First-principles data

PW91 predicts that the sodium scandium selenide NaScSe<sub>2</sub> (space group R-3m, rhombohedral) has a m<sub>e</sub>* of 0.65 m_0.